1. monoclinic ZnCa8Ba7O16 (space group Pm, #6): r2SCAN0 volume of the unit cell 555.8 Å³, number of formula units Z 1, volume per atom 17.37 Å³